crystal	symmetry	functional	result
orthorhombic RbLiBr2	Immm	r²SCAN	unit cell volume 504.6 Å³; number of formula units Z 4
tetragonal Ru4CuAl5	P4/mmm	PBEsol	unit cell volume (Z = 1) 131.3 Å³
BaS	P63/mmc	PBEsol	unit cell volume 127.4 Å³; number of atoms in the cell 4
C15 HfW2	-	PET-MAD-S 1.6 (machine-learned potential)	unit cell volume 439.3 Å³; number of formula units Z 8; volume per atom 18.31 Å³
monoclinic LaMn4C4	Cm	r²SCAN	unit cell volume 209.0 Å³; number of formula units Z 2; volume per atom 11.61 Å³
ScNiAs	F-43m	HSE06	unit cell volume 194.0 Å³; number of atoms in the cell 12
triclinic Ca15Ag16Zn(PO4)16	P1	r²SCAN	unit cell volume 1373 Å³; number of formula units Z 1
CdZn3Sb2N6	P21	r2SCAN+rVV10	unit cell volume 322.6 Å³; number of formula units Z 2
tetragonal KAg4Cl5	I-4	r²SCAN	unit cell volume 545.8 Å³; number of atoms in the cell 20
cubic VN	-	LDA	unit cell volume (8 atoms) 66.63 Å³
MgZn4STe4	I-4	MACE-MPA-0 (machine-learned potential)	unit cell volume 570.3 Å³; number of atoms in the cell 20; volume per atom 28.52 Å³
trigonal Lu2PH3	P-3m1	r²SCAN	unit cell volume (6 atoms) 72.54 Å³
cubic TiMnRhSn	F-43m	HSEsol	unit cell volume 227.6 Å³; number of formula units Z 4; volume per atom 14.23 Å³
tetragonal LaRhAu2	I4/mmm	vdW-DF-C09	unit cell volume (Z = 2) 152.8 Å³
rock salt NaF	Fm-3m	PBE+D3	unit cell volume 99.44 Å³; number of formula units Z 4
tetragonal LiTiO2	I41/amd	PBEsol	unit cell volume (Z = 4) 135.5 Å³
hexagonal SrRhAl9	P63/mmc	r²SCAN	unit cell volume (22 atoms) 406.8 Å³; volume per atom 18.49 Å³
tetragonal ordered Sc0.6Ga0.4N	I4/mmm	PBE	unit cell volume (20 atoms) 218.4 Å³
rhombohedral Pd4Ag3	R-3m	r²SCAN	unit cell volume (hexagonal axes) 332.0 Å³; number of atoms in the cell 21
hexagonal Ni2HfGa	P63/mmc	revTPSS	unit cell volume (Z = 2) 111.1 Å³; volume per atom 13.89 Å³
EuAgAl3	I4mm	HSE06	unit cell volume 214.2 Å³; number of formula units Z 2; volume per atom 21.42 Å³
hexagonal VNiSi	P63/mmc	SevenNet-l3i5 (machine-learned potential)	unit cell volume (Z = 2) 72.21 Å³
tetragonal Pd7GaAs2	I4/mmm	r²SCAN	unit cell volume 317.4 Å³; number of atoms in the cell 20; volume per atom 15.87 Å³
tetragonal GaVO4	I41/a	PET-MAD-S 1.6 (machine-learned potential)	unit cell volume 296.0 Å³; number of atoms in the cell 24; volume per atom 12.33 Å³